Simulation summary

1. NpTl₆Cl₁₂ [P1̄]: r2SCAN+U occupation n_6s per Tl atom 1.8, mean energy of the filled thallium 6s states measured from the valence band edge -3.29 eV, occupation n_6p per Tl atom 0.8, occupation n_6d per Np atom 2.1, occupation n_5f per Np atom 3.8, mean energy of the filled neptunium 5f states measured from the valence band edge -1.49 eV
2. CsTlB2I8 [R-3]: r2SCAN+rVV10 occupation n_5p per I atom 5.1, mean energy of the filled iodine 5p states measured from the valence band edge -1.57 eV
3. Mg3Pd7As4 [C2/m]: r2SCAN meta-GGA occupation n_4d per Pd atom 9.3, EF-referenced center of mass of the occupied Pd 4d partial DOS -3.37 eV, occupation n_4s per As atom 1.7, EF-referenced center of mass of the occupied As 4s partial DOS -11.56 eV, occupation n_4p per As atom 3.7, EF-referenced center of mass of the occupied As 4p partial DOS -4.10 eV
4. tachyhydrite (CaMg₂Cl₆·12H₂O): r2SCAN+rVV10 occupation n_2p per O atom 5.1, mean energy of the filled oxygen 2p states measured from the valence band edge -3.46 eV, occupation n_1s per H atom 0.4, mean energy of the filled hydrogen 1s states measured from the valence band edge -6.39 eV, occupation n_3p per Cl atom 5.7, mean energy of the filled chlorine 3p states measured from the valence band edge -0.49 eV